{"formula": "CsBaTiF6", "sg": "Imma", "xc": "r2SCAN+U", "volume [Å³ per atom]": 19.4}
{"formula": "ordered Ag2SiTe0.5Se2.5", "sg": "Cm", "xc": "r²SCAN", "volume [Å³ per atom]": 25.7}
{"formula": "Lu2HgSiO6", "sg": "P-1", "xc": "r2SCAN+rVV10", "volume [Å³ per atom]": 12.8}
{"formula": "Sc6GeTe3S2", "sg": "C2/m", "xc": "r²SCAN", "volume [Å³ per atom]": 22.0}
{"formula": "FeCo2PtB2", "sg": "Fmm2", "xc": "HSE", "volume [Å³ per atom]": 10.1}
{"formula": "Cu3CrTe2S2", "sg": "Cmm2", "xc": "r²SCAN", "volume [Å³ per atom]": 22.5}
{"formula": "Na2PdIn2O6", "sg": "C2/m", "xc": "r²SCAN", "volume [Å³ per atom]": 13.1}
{"formula": "Hf2TiNiSi4", "sg": "Pmm2", "xc": "r²SCAN", "volume [Å³ per atom]": 15.4}